| Compound | Space group | Functional | Result |
|---|---|---|---|
| RhPTe | Pbca | DFT-r2SCAN | electron density of states mass 1.6 m_e; effective density of conduction states at 300 K 5.2e+19 per cm³; distance to the next conduction band 0.08 eV; hole mass 0.48 m_e; hole density of states mass 1.2 m_e; effective density of valence states at 300 K 3.3e+19 per cm³ |
| KZnCrCl6 | #163 | r2SCAN+U+rVV10 | electron density of states mass 16 m_e; effective density of conduction states at 300 K 1.7e+21 per cm³; distance to the next conduction band of its spin 0.00 eV; distance to the conduction bottom of the other spin 1.09 eV; hole mass 14 m_e; hole density of states mass 12 m_e |
| C9H11NO4S | P21 | r2SCAN+rVV10 | electron density of states mass 6.2 m_e; effective density of conduction states at 300 K 3.9e+20 per cm³; distance to the next conduction band 0.00 eV; hole mass 7.9 m_e; hole density of states mass 13 m_e; effective density of valence states at 300 K 1.1e+21 per cm³ |
| IrCuCdH6 | #5 | DFT-r2SCAN | electron density of states mass 1.3 m_e; effective density of conduction states at 300 K 3.5e+19 per cm³; distance to the next conduction band 0.90 eV; hole mass 0.57 m_e; hole density of states mass 1.7 m_e; effective density of valence states at 300 K 5.7e+19 per cm³ |
| Cs2PbCd2Te4 | #12 | r2SCAN+rVV10 | electron density of states mass 0.87 m_e; effective density of conduction states at 300 K 2e+19 per cm³; distance to the next conduction band 0.32 eV; hole mass 0.96 m_e; hole density of states mass 3.0 m_e; effective density of valence states at 300 K 1.3e+20 per cm³ |
| Zr2At3Br3 | #189 | r2SCAN+rVV10 | electron density of states mass 2.8 m_e; effective density of conduction states at 300 K 1.2e+20 per cm³; distance to the next conduction band 0.20 eV; hole mass 0.31 m_e; hole density of states mass 2.2 m_e; effective density of valence states at 300 K 8.1e+19 per cm³ |
| Mn2TiF8 | #12 | r2SCAN+U | electron density of states mass 44 m_e; effective density of conduction states at 300 K 7.3e+21 per cm³; distance to the next conduction band of its spin 0.00 eV; hole mass 31 m_e; hole density of states mass 21 m_e; effective density of valence states at 300 K 2.4e+21 per cm³ |
| LiMg4Fe2H13 | P63/mmc | DFT-r2SCAN | electron density of states mass 2.2 m_e; effective density of conduction states at 300 K 8.3e+19 per cm³; distance to the next conduction band 0.00 eV; hole mass 15 m_e; hole density of states mass 22 m_e; effective density of valence states at 300 K 2.7e+21 per cm³ |
| CuHgSeCl | #55 | DFT-r2SCAN | electron density of states mass 0.35 m_e; effective density of conduction states at 300 K 5.2e+18 per cm³; distance to the next conduction band 0.23 eV; hole mass 0.81 m_e; hole density of states mass 1.6 m_e; effective density of valence states at 300 K 5.2e+19 per cm³ |
| Ba2MgO3 | C2/c | DFT-r2SCAN | electron density of states mass 2.5 m_e; effective density of conduction states at 300 K 1e+20 per cm³; distance to the next conduction band 0.00 eV; hole mass 3.6 m_e; hole density of states mass 5.6 m_e; effective density of valence states at 300 K 3.3e+20 per cm³ |
| MnTiO3 (manganese titanate) | #167 | r2SCAN+U | electron density of states mass 4.9 m_e; effective density of conduction states at 300 K 2.7e+20 per cm³; distance to the next conduction band of its spin 0.00 eV; hole mass 6.3 m_e; hole density of states mass 8.3 m_e; effective density of valence states at 300 K 6e+20 per cm³ |
| C14H12N2O2 | #14 | r2SCAN+rVV10 | electron density of states mass 7.8 m_e; effective density of conduction states at 300 K 5.5e+20 per cm³; distance to the next conduction band 0.00 eV; hole mass 3.0 m_e; hole density of states mass 2.7 m_e; effective density of valence states at 300 K 1.1e+20 per cm³ |
| Cs2Rb3TlCl6 | #12 | r2SCAN+rVV10 | electron density of states mass 0.96 m_e; effective density of conduction states at 300 K 2.4e+19 per cm³; distance to the next conduction band 0.46 eV; hole mass 8.0 m_e; hole density of states mass 11 m_e; effective density of valence states at 300 K 8.6e+20 per cm³ |
| Cs4La3PuTe8 | R-3m | r2SCAN+rVV10 | electron density of states mass 8.2 m_e; effective density of conduction states at 300 K 5.9e+20 per cm³; distance to the next conduction band of its spin 0.00 eV; distance to the conduction bottom of the other spin 0.68 eV; hole mass 6.5 m_e; hole density of states mass 2.4 m_e |
| SiP2S6 | #146 | r2SCAN+rVV10 | electron density of states mass 0.47 m_e; effective density of conduction states at 300 K 8e+18 per cm³; distance to the next conduction band 1.54 eV; hole mass 1.8 m_e; hole density of states mass 6.3 m_e; effective density of valence states at 300 K 4e+20 per cm³ |
| NaLiReBr6 | #163 | r2SCAN+rVV10 | electron density of states mass 7.4 m_e; effective density of conduction states at 300 K 5e+20 per cm³; distance to the next conduction band of its spin 0.00 eV; hole mass 5.3 m_e; hole density of states mass 5.2 m_e; effective density of valence states at 300 K 3e+20 per cm³ |
| C3H10Cl5Hg2N | #2 | r2SCAN+rVV10 | electron density of states mass 0.86 m_e; effective density of conduction states at 300 K 2e+19 per cm³; distance to the next conduction band 0.50 eV; hole mass 6.1 m_e; hole density of states mass 6.7 m_e; effective density of valence states at 300 K 4.4e+20 per cm³ |
| Ba2AsAt | #166 | r2SCAN+rVV10 | electron density of states mass 1.1 m_e; effective density of conduction states at 300 K 2.9e+19 per cm³; distance to the next conduction band 1.57 eV; hole mass 4.3 m_e; hole density of states mass 8.4 m_e; effective density of valence states at 300 K 6.1e+20 per cm³ |
| K2AsBr5 | #107 | r2SCAN+rVV10 | electron density of states mass 1.6 m_e; effective density of conduction states at 300 K 4.9e+19 per cm³; distance to the next conduction band 0.97 eV; hole mass 2.2 m_e; hole density of states mass 6.1 m_e; effective density of valence states at 300 K 3.7e+20 per cm³ |
| SrBiO2Cl | #63 | DFT-r2SCAN | electron density of states mass 1.3 m_e; effective density of conduction states at 300 K 3.8e+19 per cm³; distance to the next conduction band 0.52 eV; hole mass 2.6 m_e; hole density of states mass 6.6 m_e; effective density of valence states at 300 K 4.3e+20 per cm³ |
| YbBiO2I | #11 | DFT-r2SCAN | electron density of states mass 3.6 m_e; effective density of conduction states at 300 K 1.7e+20 per cm³; distance to the next conduction band 0.26 eV; distance to the next valence band 0.00 eV |
| Ra2GdSbO6 | Fm-3m | DFT-r2SCAN | electron density of states mass 0.21 m_e; effective density of conduction states at 300 K 2.5e+18 per cm³; distance to the next conduction band of its spin 1.37 eV; distance to the conduction bottom of the other spin 0.19 eV; hole mass 2.8 m_e; hole density of states mass 13 m_e |
| half-Heusler FeTiTe | - | DFT-r2SCAN | electron density of states mass 1.5 m_e; effective density of conduction states at 300 K 4.7e+19 per cm³; distance to the next conduction band 0.19 eV; hole mass 1.3 m_e; hole density of states mass 4.9 m_e; effective density of valence states at 300 K 2.7e+20 per cm³ |
| Bi3Mn2Sb3O14 | #166 | r2SCAN+U | electron density of states mass 0.38 m_e; effective density of conduction states at 300 K 5.9e+18 per cm³; distance to the next conduction band of its spin 0.67 eV; distance to the conduction bottom of the other spin 0.21 eV; hole mass 3.0 m_e; hole density of states mass 3.3 m_e |
| CH3Br | #36 | r2SCAN+rVV10 | electron density of states mass 1.4 m_e; effective density of conduction states at 300 K 4e+19 per cm³; distance to the next conduction band 0.82 eV; hole mass 3.4 m_e; hole density of states mass 8.5 m_e; effective density of valence states at 300 K 6.3e+20 per cm³ |
| Pm3TmS6 | #148 | r2SCAN+rVV10 | electron density of states mass 4.8 m_e; effective density of conduction states at 300 K 2.6e+20 per cm³; distance to the next conduction band 0.00 eV; hole mass 1.5 m_e; hole density of states mass 2.4 m_e; effective density of valence states at 300 K 9.1e+19 per cm³ |
| HgSiF6 (mercury(II) hexafluorosilicate) | #148 | DFT-r2SCAN | electron density of states mass 0.70 m_e; effective density of conduction states at 300 K 1.5e+19 per cm³; hole mass 3.5 m_e; hole density of states mass 8.1 m_e; effective density of valence states at 300 K 5.8e+20 per cm³; distance to the next valence band 0.13 eV |
| K2LiCrCl6 | #164 | r2SCAN+U+rVV10 | electron density of states mass 7.0 m_e; effective density of conduction states at 300 K 4.7e+20 per cm³; distance to the next conduction band of its spin 0.09 eV; hole mass 4.5 m_e; hole density of states mass 4.1 m_e; effective density of valence states at 300 K 2.1e+20 per cm³ |
| PCl5 (phosphorus pentachloride) | #12 | r2SCAN+rVV10 | electron density of states mass 1.8 m_e; effective density of conduction states at 300 K 6.2e+19 per cm³; distance to the next conduction band 0.38 eV; hole mass 11 m_e; hole density of states mass 14 m_e; effective density of valence states at 300 K 1.3e+21 per cm³ |
| MgTe2F10 | Ibam | r2SCAN+rVV10 | electron density of states mass 1.6 m_e; effective density of conduction states at 300 K 4.9e+19 per cm³; distance to the next conduction band 0.05 eV; hole mass 5.2 m_e; hole density of states mass 8.0 m_e; effective density of valence states at 300 K 5.6e+20 per cm³ |
| Rb3Ag2SrF9 | #12 | DFT-r2SCAN | electron density of states mass 6.3 m_e; effective density of conduction states at 300 K 4e+20 per cm³; distance to the next conduction band of its spin 0.00 eV; hole mass 2.7 m_e; hole density of states mass 4.5 m_e; effective density of valence states at 300 K 2.4e+20 per cm³ |
| Na2AgAsSe4 | I-4 | r2SCAN+rVV10 | electron density of states mass 2.5 m_e; effective density of conduction states at 300 K 9.6e+19 per cm³; distance to the next conduction band 1.88 eV; hole mass 1.7 m_e; hole density of states mass 2.6 m_e; effective density of valence states at 300 K 1.1e+20 per cm³ |